DFT results

Formula & Symmetry & Method & Result \\
\hline
SnPo & R3m & r2SCAN+rVV10 & field gradient Vzz (Po) -2.23 ×10²¹ V/m²; field gradient's asymmetry (Po) 0.00 \\
Pt4Ag & R-3m & DFT-r2SCAN & field gradient Vzz (Ag) -4.54 ×10²¹ V/m²; field gradient's asymmetry (Ag) 0.00 \\